{"formula": "W2SeTe3", "sg": "P-3m1", "xc": "rev-vdW-DF2", "cell volume V (12 atoms) [Å³]": 290.1}
{"formula": "CsMnF5", "sg": "Pnma", "xc": "r2SCAN+U", "cell volume V [Å³]": 486.6, "number of atoms in the cell": 28}
{"formula": "tetragonal Al2NP", "sg": "P-4m2", "xc": "r²SCAN", "cell volume V [Å³]": 59.20, "number of atoms in the cell": 4}
{"formula": "Ta3Zr2NbSn2", "sg": "Pm", "xc": "PBE", "cell volume V (8 atoms) [Å³]": 161.6}
{"formula": "monoclinic C6H4O4N2", "sg": "P2_1/c", "xc": "r2SCAN+rVV10", "cell volume V (32 atoms) [Å³]": 318.1, "volume per atom [Å³]": 9.940}
{"formula": "Nd6O7Se2", "sg": "P-3m1", "xc": "r²SCAN", "cell volume V [Å³]": 271.6, "number of formula units Z": 1, "volume per atom [Å³]": 18.11}
{"formula": "Ti3Ni3PtP4", "sg": "Cm", "xc": "r²SCAN", "cell volume V [Å³]": 332.0, "number of formula units Z": 2}
{"formula": "Cu3Se2", "sg": "R32", "xc": "PBEsol", "cell volume V (hexagonal axes, Z = 3) [Å³]": 242.8, "volume per atom [Å³]": 16.18}
{"formula": "tetragonal HfPt2Ag", "sg": "P4/mmm", "xc": "HSE06", "cell volume V [Å³]": 67.89, "number of atoms in the cell": 4}
{"formula": "rhombohedral Cd5SeS4", "sg": "R3m", "xc": "HSE06+D3", "cell volume V (hexagonal axes) [Å³]": 753.6, "number of formula units Z": 3, "volume per atom [Å³]": 25.12}
{"formula": "monoclinic Cu2GaAlO4", "sg": "Pc", "xc": "HSE06", "cell volume V [Å³]": 184.3, "number of atoms in the cell": 16}
{"formula": "trigonal Ca3Zn5O8", "sg": "P3m1", "xc": "SOGGA", "cell volume V (16 atoms) [Å³]": 219.2}
{"formula": "monoclinic TaVNb2O10", "sg": "Pm", "xc": "PBE", "cell volume V (Z = 1) [Å³]": 236.8}
{"formula": "cubic USi3", "sg": "Pm-3m", "xc": "r2SCAN-L", "cell volume V (Z = 1) [Å³]": 65.33}
{"formula": "Tl3Cd2Cl7", "sg": "Pbam", "xc": "r2SCAN+rVV10", "cell volume V (24 atoms) [Å³]": 668.2}
{"formula": "anti-Ruddlesden–Popper Ca4Bi2O", "xc": "LDA", "cell volume V (Z = 2) [Å³]": 346.0}
{"formula": "D03 Fe3Ge", "xc": "PBEsol", "cell volume V (16 atoms) [Å³]": 178.8, "volume per atom [Å³]": 11.18}
{"formula": "cubic Gd3Sb5O12", "sg": "I-43m", "xc": "r²SCAN", "cell volume V [Å³]": 1290, "number of formula units Z": 4}
{"formula": "tetragonal BaTi10Tc8Ge2", "sg": "P4/mmm", "xc": "r²SCAN", "cell volume V (Z = 1) [Å³]": 360.8, "volume per atom [Å³]": 17.18}
{"formula": "monoclinic In2SnSiO7", "sg": "Cm", "xc": "LDA", "cell volume V (Z = 2) [Å³]": 283.0, "volume per atom [Å³]": 12.86}
{"formula": "trigonal Ga2NAs", "sg": "P3m1", "xc": "PBEsol", "cell volume V (Z = 1) [Å³]": 66.49, "volume per atom [Å³]": 16.62}
{"formula": "monoclinic Nb5V2", "sg": "C2/m", "xc": "PET-OMat-S (machine-learned potential)", "cell volume V [Å³]": 238.3, "number of formula units Z": 2}
{"formula": "CdHg2S3", "sg": "Cmc21", "xc": "r²SCAN", "cell volume V (24 atoms) [Å³]": 622.6}
{"formula": "AcAl2H", "sg": "P3m1", "xc": "r²SCAN", "cell volume V (Z = 1) [Å³]": 83.20, "volume per atom [Å³]": 20.80}